Simulation summary

compound  symmetry  system  functional  result  lab value
zinc-blende CdSe  -  Ge_{Cd}, 1/16 substitution  HSE06 hybrid DFT  theoretical widest gap near the Fermi level 1.130 eV; theoretical gap between filled and empty levels 1.130 eV  undoped CdSe (zincblende, F-43m): band gap = 1.7 eV (300 K)
Ba₃Pt₂Ga₂  Immm  -  r2SCAN meta-GGA  states at the Fermi level 0.58 per eV per atom  -